compound & functional & remark & hole barrier [eV] \\
\hline
Hf$_{3}$W deposited on amorphous Al$_{2}$O$_{3}$ & r2SCAN with HSE06 band edges & a learned potential made the glass; doubtful & 4.824 \\
NbW deposited on amorphous SiO$_{2}$ & r2SCAN with HSE06 band edges & a learned potential made the glass; doubtful & 5.431 \\
GaN channel with an amorphous GaN$_{0.39}$O$_{0.91}$ dielectric & r2SCAN with hybrid band edges & a learned potential made the glass & 0.02 \\
4H-SiC channel with an amorphous Nb$_{0.7}$Mg$_{0.3}$O$_{2.05}$ dielectric & r2SCAN with hybrid band edges & a learned potential made the glass & 2.591 \\
largely disordered Pb$_{3}$La deposited on amorphous Al$_{2}$O$_{3}$ & r2SCAN with HSE06 band edges & a learned potential made the glass; doubtful & 4.80 \\
crystalline Ta$_{3}$NbN$_{4}$ deposited on amorphous Al$_{2}$O$_{3}$, with 4.5 O/nm² at the interface & r2SCAN with HSE06 band edges & a learned potential made the glass; doubtful & 3.583 \\
CoTa deposited on amorphous SiO$_{2}$ & r2SCAN with HSE06 band edges & a learned potential made the glass; doubtful & 5.135 \\
Yb$_{3}$Ge$_{5}$ on top of Ge(001) & r2SCAN with HSE06 band edges & - & 0.40 \\
Pt(100) on a PbSe(100) substrate & r2SCAN+rVV10 with HSE06 band edges & this method failed a lab check: a barrier's change between two metals on one substrate & 0.456 \\
Al(111) contact to 1L-BiOCl & r2SCAN+rVV10 with HSE06 band edges & this method failed a lab check: a barrier's change between two contacts, against spectra & 3.79 \\
Ta deposited on amorphous SiO$_{2}$ & r2SCAN with HSE06 band edges & a learned potential made the glass; doubtful & 5.205 \\
crystalline Re$_{3}$Ni deposited on amorphous HfSiO$_{4}$, with 7 O/nm² at the interface & r2SCAN with HSE06 band edges & a learned potential made the glass; doubtful & 3.36 \\
crystalline Nb$_{3}$TaN$_{4}$ deposited on amorphous ZrO$_{2}$, with 2 O/nm² at the interface & r2SCAN with HSE06 band edges & a learned potential made the glass; doubtful & 3.666 \\
Ta3Fe on amorphous HfSiO4 & r2SCAN with HSE06 band edges & a learned potential made the glass; doubtful & 4.89 \\
largely disordered LuTi on amorphous HfO2 & r2SCAN with HSE06 band edges & a learned potential made the glass; doubtful & 4.509 \\
Al$_{3}$Ca deposited on amorphous HfO$_{2}$ & r2SCAN with HSE06 band edges & a learned potential made the glass; doubtful & 4.643 \\